DFT results

Within DFT-r2SCAN, an In3ZrMg2(110) slab (P4/mmm) is found to have a WF of 3.9 eV.
Within DFT-r2SCAN, Sc6SbP2Se3 (C2/m) is found to have an imaginary part of the interband dielectric function at 0.5 eV of 41, an imaginary part of the interband dielectric function at 0.75 eV of 20, an imaginary part of the interband dielectric function at 1 eV of 11, an imaginary part of the interband dielectric function at 1.25 eV of 5.9, an imaginary part of the interband dielectric function at 1.5 eV of 6.8 and an imaginary part of the interband dielectric function at 2 eV of 6.9.
LiSbF6 (R-3) was studied in DFT-r2SCAN, where its convex hull distance ΔE_hull equals 0.0 meV atom⁻¹, its energy of cohesion equals 3.92 eV per atom, its crystal density equals 3.96 g/cm3 and its heat of formation with spin-orbit effects included equals -2.737 eV per atom.
Within DFT-r2SCAN, Ni3Pt (R-3m) is found to have a DOS within ~0.4 eV of EF of 1.136 states/eV per atom, a spin polarisation in the vicinity of the Fermi level of -72.10 % and a largest atomic spin magnetic moment of 0.892 μB.
Within r²SCAN+rVV10, La5Te5S2 (C2/m) is found to have a cell volume per atom of 33 Å³ per atom.
Al2Cr3V (P4mm) was studied in DFT-r2SCAN, where its bare conduction-electron plasma energy Ep equals 3.08 eV, its minimum Drude plasma frequency over polarization directions equals 1.42 eV, its lowest-energy plasmon equals 17.89 eV, its absorptance averaged over the solar spectrum in the opaque limit equals 49 %, its visible light transmittance of a 10 nm film equals 19 % and its width of the hyperbolic region equals 0.16 eV.
NiNb4 (Fmmm) was studied in DFT-r2SCAN, where its cell volume per atom equals 16 Å³ per atom.
IrRu3 (P63/mmc) was studied in DFT-r2SCAN, where its crystal density equals 14.99 g/cm3, its mean nearest-neighbour distance equals 2.655 Å, its cell length a equals 5.435 Å, its c equals 4.289 Å, its avg. distance from Ru to its 12 NNs equals 2.687 Å and its avg. distance from Ir to its 12 NNs equals 2.690 Å.